First-principles data

thallium samarium bismuth sulfide (Tl$_{3}$SmBi$_{2}$S$_{6}$) (space group C2/m); r2SCAN+rVV10 shifted to the HSE06 gap; refractive index in the long-wavelength limit 3.16; high-frequency dielectric constant 10.0; real refractive index (589 nm) 3.81; static electronic birefringence 0.035; birefringence value (Δn) at λ = 589 nm 0.037; direct optical absorption onset E$_{onset}$ at 1 μm⁻¹ 2.13 eV
thallium cadmium tin telluride (Tl$_{2}$CdSnTe$_{4}$) (space group I$\bar{4}$2m); hybrid DFT (HSE06); calculated band gap 1.0 eV
Ti$_{6}$Pd$_{5}$Pt intermetallic (space group Cmmm); DFT (r2SCAN); ρλ product along the least favorable axis 10.7 ×10⁻¹⁶ Ω m²
tantalum cobalt arsenide (Ta$_{4}$CoAs) (space group I422); DFT (r2SCAN); incompressibility 226 GPa
HgGaAlSiAs$_{4}$ (space group I$\bar{4}$); Slack's formula on r2SCAN's elastic constants; Slack-model lattice thermal conductivity κ$_{L}$ at 300 K 7.5 W/m·K
barium platinum antimonide (BaPtSb) (space group P$\bar{6}$m2); DFT (LDA); ΔH$_{f}$ -1.0 eV per atom
K2NiF4-type Rb$_{2}$MgF$_{4}$; HSE06+BSE; ground-state direct-exciton binding energy 1.517 eV; energy of the lowest optically active exciton 7.279 eV; index of refraction n at a wavelength of 589 nm accounting for electron-hole attraction 1.510
hafnium nickel aluminum arsenide (Hf$_{2}$Ni$_{2}$AlAs) (space group I$\bar{4}$2d), under uniaxial strain of +2% in the [001] direction, other dimensions fixed; r2SCAN+rVV10; elastic strain energy 5.117 meV/atom; uniaxial normal stress (compression negative) 4.834 GPa